Computed values

| formula | space group | method | result |
|---|---|---|---|
| PS3F | Pc | r2SCAN+D3(BJ) | cell volume 222.8 Å³; number of formula units Z 2 |
| Hf<sub>2</sub>C | P-3m1 | PET-MAD-S 1.6 (machine-learned potential) | volume of the conventional unit cell (Z = 1) 48.72 Å³ |
| NaNbCl6 | P21/c | r2SCAN+D3(BJ) | volume of the unit cell (32 atoms) 809.3 Å³ |
| Cu<sub>4</sub>As<sub>2</sub>S | P4/mmm | PET-OMat-S (machine-learned potential) | unit cell volume 119.8 Å³; number of atoms in the cell 7 |
| Ni<sub>4</sub>TiGeO<sub>8</sub> | Cm | r2SCAN+U | unit cell volume 289.8 Å³; number of formula units Z 2 |
| CaPtO<sub>3</sub> | Cmcm | DFT-r2SCAN | cell volume 228.4 Å³; number of atoms in the cell 20 |
| NiFeHfO<sub>5</sub> | Pc | r2SCAN+U | unit cell volume 711.7 Å³; number of formula units Z 8 |
| RbScMnF<sub>6</sub> | Imma | PBE+U | cell volume (Z = 4) 656.6 Å³ |
| ordered Ga<sub>0.8</sub>Al<sub>0.2</sub>N | I-4 | DFT-PBEsol | conventional cell volume 223.6 Å³; number of atoms in the cell 20 |
| Cu2VPN4 | I-4 | r2SCAN+rVV10 | unit cell volume 162.6 Å³; number of formula units Z 2 |
| CaSeF | C2/m | AM05 | unit-cell volume 253.8 Å³; number of atoms in the cell 12; volume per atom 21.15 Å³ |
| Ba<sub>3</sub>La<sub>2</sub>UN<sub>6</sub> | C2/m | DFT-r2SCAN | unit-cell volume 461.8 Å³; number of atoms in the cell 24; volume per atom 19.24 Å³ |
| Cr<sub>2</sub>IrB<sub>2</sub> | Pnnm | DFT-r2SCAN | cell volume 203.8 Å³; number of formula units Z 4 |
| W2HfS5Te | Cm | r2SCAN+D3(BJ) | cell volume V 375.8 Å³; number of atoms in the cell 18 |
| K<sub>2</sub>SnBr<sub>6</sub> | P2<sub>1</sub>/c | r2SCAN+rVV10 | conventional cell volume (Z = 2) 575.5 Å³ |
| TiAlNb<sub>2</sub>O<sub>8</sub> | C222 | TM | volume of the unit cell 285.3 Å³; number of formula units Z 2 |